When amorphous Ge30Sb18Te52 is calculated with r2SCAN+rVV10 (remark: a learned potential made the glass; its conductivities tend to be high), the Cahill-Pohl lower limit to the thermal conductivity at 300 K is 0.27 W/mK, the glass-limit thermal conductivity from Cahill's formula for T ≫ Θ$_{D}$ is 0.28 W/mK, the longitudinal elastic wave speed is 2.41 km/s and the shear sound velocity is 1.32 km/s.
When Ba2BiV3O11 (P21/c) is calculated with DFT (r2SCAN), the electron band mass is 6.80 m0.
We ran DFT (r2SCAN) on tetragonal MoGa$_{2}$O$_{6}$ (P4$_{2}$/mnm, tetragonal) and found that its ω$_{max}$ is 842 1/cm, its phonon band center is 381 1/cm, its Debye temp. (from avg. phonon frequency) is 730 K, its maximum phonon gap is 22 1/cm, its E$_{ZPE}$ is 70.8 meV per atom and its constant-volume specific heat capacity at 298 K is 0.504 kJ/(kg K).
When the (110) surface of Cs4CrTe4 (I-42m) (21.2 Å film) is calculated with BEEF-vdW, the surface electron affinity χ is 3.15 eV.
When orthorhombic Zn$_{4}$AuPt$_{2}$ (Cmmm, orthorhombic) is calculated with DFT (r2SCAN), the first-neighbor distance r(Zn–Zn) is 2.54 Å, the d$_{NN}$(Pt–Zn) is 2.62 Å and the d$_{NN}$(Au–Zn) is 2.63 Å.
We ran r2SCAN shifted to the HSE06 gap on Rb2LiCuCl6 (Fm-3m) and found that its linear absorption coefficient (direct transitions, 589 nm) is 56 per μm and its photovoltaic efficiency limit of a 0.5 μm film from direct optical transitions is 24.7 %.
We ran r2SCAN+rVV10 shifted to the HSE06 gap on monoclinic USc$_{2}$Rb$_{2}$S$_{6}$ (C2/m, monoclinic) and found that its theoretical E$_{onset}$ − E$_{g}$ is 0.02 eV, its linear absorption coefficient (direct transitions, 589 nm) is 0.00 per μm and its photovoltaic efficiency limit of a 0.5 μm film from direct optical transitions is 7.0 %.
We ran r2SCAN+rVV10 on HgBi2 (C2/c) and found that its Hg 5d orbital occupancy per atom is 10, its E$_{F}$-referenced center of mass of the occupied Hg 5d partial DOS is -7.24 eV, its Bi 6s orbital occupancy per atom is 1.9, its E$_{F}$-referenced center of mass of the occupied Bi 6s partial DOS is -10.96 eV, its Bi 6p orbital occupancy per atom is 3.2 and its E$_{F}$-referenced center of mass of the occupied Bi 6p partial DOS is -2.78 eV.